With r2SCAN+U, we obtain for Hf2AlFeCa3SiO12 [I-42d] a convex hull distance ΔE_hull of 0.0 meV/atom, a density of 5.29 g/cc and a heat of formation with spin-orbit effects included of -3.372 eV/atom.
With r²SCAN, we obtain for ScTm2Na3O6 [C2/m] (remark: 4f levels left out) a convex hull distance ΔE_hull of 10 meV/atom and a density of 5.99 g/cc.
Calculations on PaSe2BrCl [P-1] with r2SCAN+rVV10 yield a convex hull distance ΔE_hull of 39 meV/atom, a cohesive energy of 4.52 eV/atom and a density of 5.57 g/cc.
Calculations on Ba2RuO6H [Cm] with r²SCAN yield a convex hull distance ΔE_hull of 29 meV/atom, a cohesive energy of 4.86 eV/atom and a density of 5.50 g/cc.
In the lab, MoBi2O6 (Pca21) shows a density of 8.26 g/cm³ (γ, koechlinite, pycnometry). Calculations on MoBi2O6 [Pca2_1] with r²SCAN yield a convex hull distance ΔE_hull of 0.0 meV/atom, a cohesive energy of 4.77 eV/atom, a density of 8.07 g/cc and a heat of formation with spin-orbit effects included of -1.638 eV/atom.
Calculations on K2HgI3Br [Ama2] with r2SCAN+rVV10 yield a convex hull distance ΔE_hull of 4 meV/atom, a cohesive energy of 2.39 eV/atom, a density of 4.44 g/cc and a heat of formation with spin-orbit effects included of -1.184 eV/atom.
With r2SCAN+rVV10, we obtain for Sr6Te5 [C2/m] a convex hull distance ΔE_hull of 55 meV/atom, a cohesive energy of 4.00 eV/atom, a density of 4.45 g/cc and a heat of formation with spin-orbit effects included of -1.792 eV/atom.
Calculations on ScMnF7 [P2_1] with r2SCAN+U yield a convex hull distance ΔE_hull of 0.0 meV/atom and a density of 3.59 g/cc.
With r2SCAN+rVV10, we obtain for C13H14O2 [P2_1] a convex hull distance ΔE_hull of 146 meV/atom, a cohesive energy of 4.97 eV/atom and a density of 1.35 g/cc.
Calculations on CaSrS2 [P4/nmm] with r2SCAN+rVV10 yield a convex hull distance ΔE_hull of 23 meV/atom, a cohesive energy of 5.04 eV/atom and a density of 3.17 g/cc.
Calculations on C2H6N2O [P2_12_12_1] with r2SCAN+rVV10 yield a convex hull distance ΔE_hull of 244 meV/atom, a cohesive energy of 4.06 eV/atom and a density of 1.39 g/cc.
With r2SCAN+U, we obtain for FeAg2RbF8 [P-1] a convex hull distance ΔE_hull of 69 meV/atom and a density of 4.46 g/cc.